First-principles data

Compound	Symmetry	Method	Remark	Result
Rh2TlAs2	Amm2	r²SCAN	-	unit-cell volume (10 atoms) 227.2 Å³
Ba1 O5 Tm2 Zn1	Pnma	r²SCAN	-	unit-cell volume 478.1 Å³; number of formula units Z 4
Sr6LiMgIn4	C2/m	HSE06	-	unit-cell volume 833.2 Å³; number of formula units Z 2
PbIrPAs	P3m1	r²SCAN	-	unit-cell volume (4 atoms) 100.3 Å³
Cr1 Ni5	Cmmm	LDA	doubtful	unit-cell volume (Z = 2) 121.4 Å³; volume per atom 10.11 Å³
rhombohedral tungsten disulfide	-	GFN1-xTB (tight binding)	-	unit-cell volume (hexagonal axes, 9 atoms) 152.5 Å³
Ga1 La1 Si1	I4₁md	r²SCAN	-	unit-cell volume (Z = 4) 269.5 Å³; volume per atom 22.46 Å³
Bi2 Ga4 O9	Pbam	r²SCAN+D4	-	unit-cell volume 386.1 Å³; number of atoms in the cell 30; volume per atom 12.87 Å³
Al1 N1 Ti3	Cmcm	r²SCAN	-	unit-cell volume (Z = 4) 276.4 Å³
N4 Nb1 Ta1 Ti2	Pmm2	GGA-PBEsol	-	unit-cell volume 79.12 Å³; number of formula units Z 1; volume per atom 9.890 Å³
In3Ga2As5	Cm	PET-OMAD-S (machine-learned potential)	-	unit-cell volume (20 atoms) 518.8 Å³; volume per atom 25.94 Å³
211 MAX phase Ta₂AlC	-	revPBE+D3	-	unit-cell volume (8 atoms) 111.2 Å³